| compound | symmetry | theory | result |
|---|---|---|---|
| tetragonal InPt2Sr5 | I4/mcm, #140 | DFT (r2SCAN) | electron occupation of the 5d subshell per platinum atom 9.5; EF-referenced center of mass of the occupied Pt 5d partial DOS -2.83 eV; electron occupation of the 5s subshell per indium atom 1.7; EF-referenced center of mass of the occupied In 5s partial DOS -5.08 eV; electron occupation of the 5p subshell per indium atom 3.5; EF-referenced center of mass of the occupied In 5p partial DOS -0.85 eV |
| tetragonal Co2CaC2 | I4/mmm, #139 | DFT (r2SCAN) | electron occupation of the 3d subshell per cobalt atom 7.7; EF-referenced center of mass of the occupied Co 3d partial DOS -2.93 eV; electron occupation of the 2p subshell per carbon atom 3.5; EF-referenced center of mass of the occupied C 2p partial DOS -4.69 eV |
| monoclinic Cu2Pd6V | C2/m, #12 | DFT (r2SCAN) | electron occupation of the 3d subshell per vanadium atom 3.7; EF-referenced center of mass of the occupied V 3d partial DOS -2.30 eV; electron occupation of the 4d subshell per palladium atom 9.3; EF-referenced center of mass of the occupied Pd 4d partial DOS -2.93 eV; electron occupation of the 3d subshell per copper atom 9.7; EF-referenced center of mass of the occupied Cu 3d partial DOS -2.39 eV |
| monoclinic Ag5Cu2Ca4 | P2/m, #10 | DFT (r2SCAN) | electron occupation of the 3d subshell per copper atom 9.9; EF-referenced center of mass of the occupied Cu 3d partial DOS -2.99 eV; electron occupation of the 4d subshell per silver atom 9.9; EF-referenced center of mass of the occupied Ag 4d partial DOS -5.15 eV |